DFT results

MgIn$_3$ in Fmmm
functional: vdW-DF2
unit cell volume: 473.4 Å³
number of atoms in the cell: 16
volume per atom: 29.59 Å³

Li$_2$SnO$_3$ in C2/c
functional: SevenNet-0 (machine-learned potential)
unit cell volume (24 atoms): 295.2 Å³
volume per atom: 12.30 Å³

LaPd$_3$Si in P4mm
functional: r²SCAN
unit cell volume (5 atoms): 94.10 Å³

Ba3MgO4 in Pm-3m
functional: LDA
unit cell volume (Z = 1): 147.7 Å³

NaAlW2O8 in P-3m1
functional: MACE-MPA-0 (machine-learned potential)
unit cell volume (Z = 1): 183.9 Å³
volume per atom: 15.33 Å³

NaGeN in P6$_3$mc
functional: r²SCAN
unit cell volume: 84.54 Å³
number of atoms in the cell: 6

Mg2ZnTe3 in Cc
functional: GGA-PBEsol
unit cell volume (24 atoms): 755.5 Å³
volume per atom: 31.48 Å³

Hf2ZrWO8 in P-4m2
functional: PET-OMat-S (machine-learned potential)
unit cell volume (Z = 1): 132.9 Å³
volume per atom: 11.08 Å³

Sc$_2$O$_2$(SO$_3$) in P2$_1$/c
functional: r²SCAN
unit cell volume: 417.0 Å³
number of atoms in the cell: 32

spinel-type HgAl$_2$Se$_4$
functional: r²SCAN
unit cell volume (56 atoms): 1291 Å³
volume per atom: 23.06 Å³

Mg$_3$Hg$_2$Te$_5$ in R3m
functional: N12
unit cell volume (hexagonal axes): 1018 Å³
number of atoms in the cell: 30
volume per atom: 33.95 Å³

MgAlSi in Pnma
functional: r²SCAN
unit cell volume: 210.1 Å³
number of formula units Z: 4

SnSeTe in R3m
functional: r2SCAN+rVV10
unit cell volume (hexagonal axes, 9 atoms): 248.2 Å³

InAlS$_3$ in R3c
functional: PET-OMAD-S (machine-learned potential)
unit cell volume (hexagonal axes): 578.1 Å³
number of formula units Z: 6

KHgF3 in R3c
functional: optB86b-vdW
unit cell volume (hexagonal axes, 30 atoms): 526.5 Å³

ScBiV$_2$O$_8$ in I-4m2
functional: r²SCAN
unit cell volume (24 atoms): 314.1 Å³

SrInSn2 in I4/mcm
functional: r2SCAN+rVV10
unit cell volume (16 atoms): 459.2 Å³

YNi2Si2 in I4/mmm
functional: r²SCAN
unit cell volume: 440.7 Å³
number of atoms in the cell: 30
volume per atom: 14.69 Å³

BaPbTa2O6 in P4/mmm
functional: r²SCAN
unit cell volume (10 atoms): 135.6 Å³

RbLuSe$_2$ in R-3m
functional: SevenNet-0 (machine-learned potential)
unit cell volume (hexagonal axes): 360.5 Å³
number of atoms in the cell: 12
volume per atom: 30.04 Å³

Sc$_8$YInN$_{10}$ in P-1
functional: MS2
unit cell volume (Z = 1): 237.9 Å³
volume per atom: 11.89 Å³

H$_3$ScO$_3$ in P2$_1$/c
functional: PBE+D3(BJ)
unit cell volume: 252.3 Å³
number of formula units Z: 4

ZrTiNb in P-6m2
functional: GGA-PBEsol
unit cell volume: 55.82 Å³
number of formula units Z: 1

BrCl in Cmcm
functional: rVV10
unit cell volume (8 atoms): 227.8 Å³